Simulation summary

InV₃O₉ (space group C2/c), (112̄) slab | r2SCAN meta-GGA (remark: perhaps lowered by a distortion) | surface energy 0.75 J/m2